Calculated properties

Compound & Space group & Method & Remark & Result \\
\hline
LiBaBi & P-6m2 & DFT-PBE & - & volume of the unit cell (Z = 1) 102.7 Å³ \\
zinc-blende GaN & F-43m & revTPSS & - & volume of the unit cell 92.08 Å³; number of formula units Z 4 \\
Hf4Zr3Ti & Pmn21 & SevenNet-l3i5 (machine-learned potential) & - & volume of the unit cell 355.7 Å³; number of formula units Z 2 \\
Hg₂Mn₂SeTe₃ & Cm, No. 8 & MACE-MPA-0 (machine-learned potential) & - & volume of the unit cell 536.3 Å³; number of formula units Z 2 \\
Pd₂PtTi & P4/mmm, No. 123 & DFT-PBEsol & - & volume of the unit cell 58.22 Å³; number of atoms in the cell 4 \\
U₂TlK₃Se₆ & C2/m, No. 12 & r2SCAN+rVV10 & - & volume of the unit cell 739.0 Å³; number of formula units Z 2 \\
HfSiO₄ (hafnium silicate) & I-4m2, No. 119 & PET-MAD-S 1.6+D3(BJ) (machine-learned potential) & - & volume of the unit cell 134.5 Å³; number of atoms in the cell 12 \\
SO₂ (sulfur dioxide) & Aea2, No. 41 & rev-vdW-DF2 & - & volume of the unit cell 214.9 Å³; number of atoms in the cell 12 \\
Ti₃Zn₂O₈ & P6₃mc, No. 186 & r2SCANh & - & volume of the unit cell (Z = 2) 281.1 Å³ \\
GaCe₃N & Pm-3m, No. 221 & MACE-MPA-0 (machine-learned potential) & - & volume of the unit cell 112.7 Å³; number of formula units Z 1 \\
AuKP₂ & Cm, No. 8 & TM & - & volume of the unit cell 200.9 Å³; number of atoms in the cell 8; volume per atom 25.11 Å³ \\
Sr₂OPo & P4/nmm, No. 129 & PET-MAD-S 1.6+D3(BJ) (machine-learned potential) & - & volume of the unit cell 218.8 Å³; number of formula units Z 2 \\
CaLa2Pt2 & P4/mbm & DFT-r2SCAN & - & volume of the unit cell (10 atoms) 265.5 Å³ \\
NpPb₂SrO₈ & Cmmm, No. 65 & DFT-r2SCAN & - & volume of the unit cell 367.0 Å³; number of atoms in the cell 24 \\
Ga₃Ba₂Si & P6/mmm, No. 191 & MS-B86bl & - & volume of the unit cell 338.1 Å³; number of formula units Z 2 \\
cubic lead zirconate & - & DFT-PBE & - & volume of the unit cell (5 atoms) 72.94 Å³ \\
CdBr2 & Fm-3m & DFT-r2SCAN & - & volume of the unit cell (Z = 4) 335.3 Å³ \\
VMn₂O₅ & Pnma, No. 62 & r2SCAN+U & - & volume of the unit cell 393.6 Å³; number of atoms in the cell 32; volume per atom 12.30 Å³ \\
Co₄Ca₃Li₈ & Fm-3m, No. 225 & DFT-PBE & - & volume of the unit cell (120 atoms) 2203 Å³; volume per atom 18.36 Å³ \\
CoV₂Hf & Cm, No. 8 & DFT-r2SCAN & - & volume of the unit cell 582.4 Å³; number of atoms in the cell 40 \\
W₂LaAs₅ & P4/mmm, No. 123 & r2SCAN+rVV10 & - & volume of the unit cell 151.8 Å³; number of atoms in the cell 8 \\
InGaFe₆ & P4/mmm, No. 123 & HSE12s & doubtful: it relaxed to a cell whose proportions differ from the given one's by over 8% & volume of the unit cell 114.9 Å³; number of formula units Z 1; volume per atom 14.36 Å³ \\
TmNi2Sn & P63/mmc & DFT-r2SCAN & - & volume of the unit cell (32 atoms) 532.8 Å³ \\
Ag & Fm-3m & DFT-r2SCAN & - & volume of the unit cell 69.13 Å³; number of atoms in the cell 4; volume per atom 17.28 Å³ \\